DFT results

interstitial bromine impurity at the film-substrate interface of GaAs on Ge(110), 1.46 × 10¹⁴ atoms per square centimeter by HSE (remark: another sort of site lies lower) -> E(interstitial in Ge interior) − E(main interface site) 0.33 eV, relative energy E_rel on a lattice site in the 1st atomic plane of Ge (main interface site taken as zero) -0.18 eV, relative energy of the interface interstitial (main interface site as zero) 0.00 eV
Ti5Sn(001) slab (Cmmm, orthorhombic) by r²SCAN -> surface energy σ 1.75 J m-2